Simulation summary

compound & space group & system & method & remark & result \\
\hline
InGa2Al3Sb6 & P3m1 & - & r2SCAN & - & lowest optical phonon frequency at Γ (imaginary shown as negative) 28.42 cm-1; lattice thermal conductivity at 300 K, averaged over x, y and z 18.99 W/(m·K); κ_lat ⊥ c at 300 K 22.51 W/(m·K); mean phonon thermal conductivity κph at 300 K, excluding phonon-isotope scattering 19.28 W/(m·K) \\
DyCu2Si2 & I4/mmm & - & r2SCAN & - & modulus of rigidity 80 GPa; modulus of elasticity in tension 199 GPa \\
LiBr2 & P-1 & - & r2SCAN & - & lowest optical phonon frequency at Γ (imaginary shown as negative) 33.36 cm-1; ε∞ (isotropic average) 3.602; zero-frequency electronic refractive index (directional average) 1.898 \\
PtFe4Ni3 & C2 & - & PBEsol+DMFT & - & largest persistent d-electron local moment in the paramagnet 2.212 μB; maximum equal-time d-shell moment 2.582 μB \\
Ti3O3N2 & Cm & - & r2SCAN & signs depend on the cell's orientation & electrooptic constant r23 6.47 pm/V; electrooptic constant r53 -4.10 pm/V; electrooptic constant r33 3.18 pm/V; electrooptic constant r42 2.66 pm/V; electrooptic constant r31 -2.35 pm/V; electrooptic constant r62 2.23 pm/V \\
AlGeTe3 (10-13) & P-31m & terminated by Te over Te, half a plane of Ge, Te, Al, Te and Te, from the bulk band edges & HSE06 & - & surface ionization potential 5.73 eV \\
In2V2O7 (010) & Cm & terminated by In over 2 O & r2SCAN+U & - & shift of the outer In atoms toward the vacuum, relative to the slab midplane 0.38 Å \\
SrFeTeO6 & C2 & - & r2SCAN+U & - & ΔHf -1.83 eV atom⁻¹ \\
Re2C & P6_3/mmc & - & rev-vdW-DF2 & - & ΔHf -0.09 eV atom⁻¹ \\
In2Hf7N8 & P-3m1 & - & r2SCAN & - & density 11.49 g/cm3; formation energy with respect to competing phases 71 meV/atom; cohesive energy per atom 6.77 eV atom⁻¹; electronic DOS g(EF) 0.26 per eV per atom \\
NaScS2 & R-3m & - & the RPA on formation and cohesion (on r2SCAN's orbitals) & - & formation energy in the random phase approximation -2.036 eV atom⁻¹; E_coh (RPA) 4.64 eV atom⁻¹ \\
Ca3Pd8Au & R3m & Cu_Au, sublattice concentration 1/4 & PBEsol & - & substitution energy 0.84 eV \\
CaBiF6 & P-3 & - & WC & doubtful: it includes the strain energy of another functional's geometry & energy relative to the R-3 ordering 106.1 meV/atom \\
RhCo7 & P-6m2 & Ru_Co (site 2 of 3), sublattice concentration 1/21 & SOGGA & - & density of electronic states g(E) within roughly 0.4 eV on either side of the Fermi level 1.175 states/eV per atom; spin polarisation near the Fermi level -19.13 %; net spin magnetisation per cell 32.34 μB; maximum atom-resolved spin moment 1.689 μB \\
tetragonal Rb2KScF6 & - & holes & HSE06 + spin-orbit coupling & The holes are so heavy that they may hop rather than move in bands, which the calculation assumes & maximum PF/τ at 300 K 5.5 ×10¹⁰ W/(m K² s); maximum PF/τ at 600 K 6.2 ×10¹⁰ W/(m K² s); maximum PF/τ at 900 K 6.5 ×10¹⁰ W/(m K² s) \\
Zn11SiSb10 & P1 & temperature: 600, bands: hse06, carriers: holes, doping: 19 & strained cells' levels (r2SCAN, without spin-orbit coupling) & - & deformation potential constant for holes 1.5 eV \\
CaBe13 & Fm-3c & - & r2SCAN & - & real dielectric function ε1(633 nm) -0.08; absorptive part ε2 of the complex permittivity for 633 nm light 22 \\
LaIrBN & P4/nmm & - & r2SCAN & - & volume-normalized absorption cross section of a small nanosphere in water (400–700 nm) 13 μm²/μm³; volume-normalized absorption cross section of a small nanosphere in water (700–1350 nm) 6.7 μm²/μm³ \\
ZnAl & P4/nmm & - & r2SCAN & - & L* (CIELAB colour) 92; CIELAB red-green coordinate a* -2; b* -4; C* (CIELAB color) 4 \\
YScCO & R-3m & - & SevenNet-0 (machine-learned potential) & without LO-TO splitting & highest phonon wavenumber at q = 0 (without LO–TO splitting) 524 cm-1 \\
HfSnPtTe6 & P3m1 & under an applied pressure of 3 GPa & rev-vdW-DF2 & - & volume 27.3 Å^3/atom \\
GaP(100) covered by Zr5Si3 & - & - & r2SCAN & - & γ_int 0.12 J/m2 \\
W2MoPt & Pmmm & - & PBEsol & - & lowest optical phonon frequency at Γ (imaginary shown as negative) 36.89 cm-1 \\
NbVCo2Ge2 & Pm & neutral Nb_V (site 2 of 4), 48 atoms per supercell, pure elements as reference & HSE06 & - & formation enthalpy -0.47 eV \\
LaVON & P4/nmm & - & r2SCAN & - & imaginary part of the interband dielectric function at 0.5 eV 4.7; imaginary part of the interband dielectric function at 0.75 eV 3.3; imaginary part of the interband dielectric function at 1 eV 11; imaginary part of the interband dielectric function at 1.25 eV 8.4; imaginary part of the interband dielectric function at 1.5 eV 13; imaginary part of the interband dielectric function at 2 eV 7.1 \\
La10Ga3Sb3 & P-62m & - & r2SCAN & - & net magnetization 0.34 μB/atom \\
BaCu2S2(100) [Pnma] covered by TmMg(100) [Pm-3m] & - & - & r2SCAN+rVV10 with HSE06 band edges & this method failed a lab check: a barrier's change between two metals on one substrate; 4f levels left out & n-type Schottky barrier height 0.612 eV; p-type Schottky barrier height 1.42 eV \\
CaInI3 & R3m & - & LDA & - & reciprocal of the direction-averaged inverse hole effective mass 1.174 m_e \\
Ca2(O2)F2 & C2/m & - & r2SCAN & - & volume 13.1 Å^3/atom \\
Pd2Cu2Au & C2/m & - & r2SCAN & - & density of states at the Fermi level with spin-orbit coupling 0.31 per eV per atom \\
Ba2GeS4 & P21/m & electrons & HSE06 + spin-orbit coupling & - & maximum PF/τ at 600 K 16 ×10¹⁰ W/(m K² s); maximum PF/τ at 900 K 24 ×10¹⁰ W/(m K² s) \\
Ca2RhCu3Ge4 & P-4m2 & - & r2SCAN & - & imaginary part of the interband dielectric function at 3 eV 8.1; imaginary part of the interband dielectric function at 5 eV 8.0 \\